At the DFT-r2SCAN level, Ca2LaZn2In2 (space group R-3m) shows an E<sub>f</sub> of -0.45 eV per atom. At the DFT-r2SCAN level, Ca8CuAg2 (space group Cm) shows an E<sub>f</sub> of -0.06 eV per atom. According to DFT-r2SCAN, tetragonal Sr<sub>3</sub>Si<sub>2</sub>O<sub>7</sub> (space group I4/mmm, No. 139) has an E<sub>f</sub> of -3.07 eV per atom. At the DFT-PBEsol level, tetragonal YScO<sub>2</sub>H<sub>2</sub> (space group P-4m2, No. 115) shows an E<sub>f</sub> of -2.29 eV per atom. According to r2SCAN+rVV10, orthorhombic Hg<sub>3</sub>TeCl<sub>4</sub> (space group Pbca, No. 61) has an E<sub>f</sub> of -0.74 eV per atom. According to r2SCAN+rVV10, monoclinic K<sub>3</sub>Ag<sub>2</sub> (space group C2/c, No. 15) has an E<sub>f</sub> of 0.11 eV per atom. At the r2SCAN+rVV10 level, orthorhombic BaCaZnAs<sub>2</sub> (space group Cmc2<sub>1</sub>, No. 36) shows an E<sub>f</sub> of -1.20 eV per atom. According to BEEF-vdW, monoclinic Ag<sub>5</sub>Ge (space group C2/m, No. 12) has an E<sub>f</sub> of 0.07 eV per atom. According to DFT-r2SCAN, monoclinic MgAg<sub>2</sub>SiSSe<sub>3</sub> (space group Cm, No. 8) has an E<sub>f</sub> of -0.64 eV per atom. At the DFT-r2SCAN level, orthorhombic NaPtRhO<sub>4</sub> (space group Imma, No. 74) shows an E<sub>f</sub> of -1.08 eV per atom. At the TPSS level, hexagonal Zr<sub>3</sub>Ir<sub>2</sub>PdAl<sub>3</sub> (space group P-62m, No. 189) (remark: doubtful: it includes the strain energy of another functional's geometry) shows an E<sub>f</sub> of -0.87 eV per atom. At the DFT-r2SCAN level, hexagonal TaNbCAs (space group P6<sub>3</sub>mc, No. 186) shows an E<sub>f</sub> of -0.71 eV per atom. According to r2SCAN+rVV10, monoclinic C<sub>6</sub>H<sub>5</sub>O<sub>4</sub>N<sub>3</sub> (space group P2<sub>1</sub>/c, No. 14) has an E<sub>f</sub> of -0.15 eV per atom. At the DFT (LDA) level, KTlS3 (space group Cmc21) shows an E<sub>f</sub> of -0.61 eV per atom. At the r2SCAN+U level, trigonal KLiPuBr<sub>6</sub> (space group P-31c, No. 163) shows an E<sub>f</sub> of -1.73 eV per atom. At the DFT-r2SCAN level, orthorhombic Ti<sub>3</sub>Pt<sub>2</sub>Zn<sub>2</sub> (space group Cmmm, No. 65) shows an E<sub>f</sub> of -0.66 eV per atom. At the DFT-r2SCAN level, orthorhombic Ti<sub>5</sub>Ir (space group Cmmm, No. 65) shows an E<sub>f</sub> of -0.38 eV per atom. At the DFT-r2SCAN level, Sr2Pa(SH)S4 (space group Cmc21) shows an E<sub>f</sub> of -1.83 eV per atom. At the r2SCAN+U level, triclinic LiTiO<sub>2</sub> (space group P-1, No. 2) shows an E<sub>f</sub> of -2.84 eV per atom. According to DFT-r2SCAN, monoclinic Na<sub>3</sub>Cr<sub>2</sub>TiSe<sub>6</sub> (space group C2/m, No. 12) has an E<sub>f</sub> of -1.19 eV per atom. At the rVV10 level, a 2D sheet of trigonal NiRe<sub>2</sub>O<sub>8</sub> (space group P-3m1, No. 164) (1 layer) shows an E<sub>f</sub> of -1.56 eV per atom. According to DFT-r2SCAN, antiperovskite Mn3AgN (space group Pm-3m) has an E<sub>f</sub> of -0.32 eV per atom. At the r2SCAN+rVV10 level, monoclinic K<sub>2</sub>In<sub>3</sub>Br<sub>8</sub> (space group C2/m, No. 12) shows an E<sub>f</sub> of -1.22 eV per atom. At the DFT-r2SCAN level, Ta2FeCoSb2 (space group P-4m2) shows an E<sub>f</sub> of -0.13 eV per atom. At the DFT (LDA) level, orthorhombic BaCu<sub>2</sub>Se<sub>2</sub> (remark: doubtful: it includes the strain energy of another functional's geometry) shows an E<sub>f</sub> of -0.94 eV per atom. According to DFT-r2SCAN, orthorhombic Cu<sub>24</sub>Ge<sub>7</sub>Se (space group Imm2, No. 44) has an E<sub>f</sub> of 0.03 eV per atom. According to DFT-r2SCAN, monoclinic Ba<sub>2</sub>YNbO<sub>6</sub> (space group C2/m, No. 12) has an E<sub>f</sub> of -3.40 eV per atom. According to r2SCAN+U, monoclinic LiCa<sub>2</sub>PuO<sub>6</sub> (space group P2<sub>1</sub>/c, No. 14) has an E<sub>f</sub> of -2.81 eV per atom. At the DFT-r2SCAN level, orthorhombic La<sub>2</sub>Rh<sub>3</sub>Al<sub>9</sub> (space group Cmcm, No. 63) shows an E<sub>f</sub> of -0.83 eV per atom. According to r2SCAN+rVV10, trigonal Ag<sub>2</sub>HfCl<sub>6</sub> (space group P-31m, No. 162) has an E<sub>f</sub> of -1.50 eV per atom. According to r2SCAN+rVV10, monoclinic CdHg<sub>2</sub>S<sub>2</sub>Se (space group C2, No. 5) has an E<sub>f</sub> of -0.41 eV per atom. At the DFT-HSE06 level, rhombohedral ordered ZnS<sub>0.2</sub>Te<sub>0.8</sub> (space group R3m, No. 160) shows an E<sub>f</sub> of -0.64 eV per atom.